Simulation summary

Formula & Symmetry & Theory & Result & measured \\
\hline
LiBaIrF6 & P312 & r2SCAN shifted to the HSE06 gap & n$_∞$ 1.54; electronic dielectric constant 2.36; refractive index at 589 nm 1.55; Δn (long-wavelength limit) 0.005; birefringence at 589 nm 0.005; Abbe value 71 & - \\
orthorhombic BiCa$_2$F & Cmcm & hybrid DFT (HSE06) & calculated minimum direct band gap 0.99 eV; density ρ 5.03 g cm⁻³; energy relative to competing phases 17 meV/atom & - \\
trigonal Ga$_2$HfRu$_3$ & P$\bar{3}$m1 & DFT (r2SCAN) & magnitude of the Ga quadrupole coupling constant 0.366 MHz; frequency of the uppermost Ga NQR line 0.183 MHz & - \\
CaGeO3 wollastonite & P-1 & DFT (r2SCAN) & density ρ 3.69 g cm⁻³; energy relative to competing phases 12 meV/atom; cohesive energy (E$_{coh}$) 5.42 eV per atom & density = 3.75 g/cm³ (wollastonite type) \\